calcium palladium gold germanide (CaPdAuGe2) (I-4m2) by r²SCAN => C_abs/V of a small sphere in water (400–700 nm) 22 μm²/μm³, C_abs/V of a small sphere in water (700–1350 nm) 8.0 μm²/μm³
intermetallic TaNb2In (Cmmm) by r²SCAN => Nb quadrupolar coupling magnitude 38.1 MHz, Nb NQR frequency ν_NQR (highest line) 6.08 MHz, V_zz at the In nucleus -12.0 ×10²¹ V/m², (V_xx − V_yy)/V_zz at the In site 0.05, In quadrupolar coupling magnitude 224 MHz, In NQR frequency ν_NQR (highest line) 37.3 MHz
InGa3As4 (P-43m) by r²SCAN+rVV10 => bulk modulus K 70 GPa
NaBiWTeO8 (I-4) by r²SCAN shifted to the HSE06 gap + SOC => zero-frequency electronic refractive index 2.12, high-frequency dielectric constant ε_∞ 4.51, n(589 nm) 2.20, optical birefringence (λ → ∞) 0.025, double refraction for 589 nm light 0.026, V_d 21
intermetallic Ti6ZnAl2 (C2/m) by r²SCAN => magnetic moment 0.0 Bohr magnetons per atom
Bi3AsS3 (P21/m) by r²SCAN+D4 => mass per unit volume 6.93 g/cm3, energy relative to competing phases 64 meV/atom
Mg2Ti4CN (P-3m1) by HSE => N(E) within ~0.2 eV of E_F 0.437 states/eV per atom
ThSiBr (P-3m1) by HSE => calculated VBM–CBM gap 0.0 eV
half-Heusler MgPtSb by r²SCAN => reflectance at 450 nm 27 %, reflectance at 550 nm 15 %, reflectance at 633 nm 54 %, reflectance at 650 nm 60 %
LiGaSTe (I2_12_12_1) by PET-OMAD-S (machine-learned potential) => bulk modulus K 35 GPa
K4Ti5(CN2)10 (C2/m), double counting: fixed, bands: r2scan, kelvin: 600 by r²SCAN+DMFT at 600 K with a fixed double counting, paramagnetic => charge gap of the paramagnetic DMFT solution 0.0 eV
LiAc3Mn2O9 (P-3m1) by r²SCAN+U => m_h (∥ ab) 3.2 m0, effective mass of holes in the c direction 3.1 m0
PtSnO (Pca21) by LAK (remark: doubtful: it includes the strain energy of another functional's geometry) => formation enthalpy -0.8 eV atom⁻¹
barium ytterbium ruthenium oxide (Ba4YbRu3O12) (Cm) by HSE => calculated smallest direct gap 1.61 eV
calcium cerium rhenium hydride (CaCeReH6) (F-43m) by r²SCAN => shear modulus of elasticity 42.5 GPa, Young's modulus 107 GPa, transverse contraction ratio 0.26, mass per unit volume 6.22 g/cm3, bulk modulus 73.4 GPa, universal anisotropic index 0.41
Na2Ga2Se3Te (C2) by r²SCAN => atomic volume 28 Å3/atom
intermetallic La3Mg7Ga4 (C2/m) by r²SCAN => formation enthalpy -0.4 eV atom⁻¹
thallium gold bromide (TlAuBr3) (Cmc2_1) by r²SCAN+rVV10 => interband imaginary permittivity ε″ at 0.5 eV 0.03, interband imaginary permittivity ε″ at 0.75 eV 0.00, interband imaginary permittivity ε″ at 1 eV 0.01, interband imaginary permittivity ε″ at 1.25 eV 0.20, interband imaginary permittivity ε″ at 1.5 eV 0.45, interband imaginary permittivity ε″ at 2 eV 2.0
strontium phosphide (Sr3P4) (Fdd2), p-type conduction by HSE06 + SOC => peak relaxation-time-normalized power factor at 300 K 18 ×10¹⁰ W/(m K² s), peak relaxation-time-normalized power factor at 600 K 26 ×10¹⁰ W/(m K² s), peak relaxation-time-normalized power factor at 900 K 30 ×10¹⁰ W/(m K² s)
HfNb3In2 (P1), -1% biaxial strain in the (001) plane by GGA-PBEsol => atomic volume 19 Å3/atom
cesium cadmium bromide (Cs3CdBr5) (I4/mcm) by r²SCAN+rVV10 => n-type DOS effective mass 0.49 m0, effective DOS N_c (T = 300 K) 8.6e+18 cm^-3, E_CB2 − E_CB1 0.78 eV, effective hole mass 5.1 m0, hole DOS mass m_dh 15 m0, 300 K effective density of valence-band states N_V 1.4e+21 cm^-3
copper cobalt aluminum oxide (CuCoAlO4) (P4_1) by r²SCAN+U => magnetic moment 0.0 Bohr magnetons per atom
thallium ruthenium oxide (Tl2Ru2O7) (Fd-3m) by r²SCAN => mass per unit volume 9.00 g/cm3, energy relative to competing phases -6 meV/atom, cohesive energy (E_coh) 4.37 eV atom⁻¹
intermetallic Cd6Rh2Pt (P-3m1) by HSE (remark: doubtful: it includes the strain energy of another functional's geometry) => formation enthalpy -0.2 eV atom⁻¹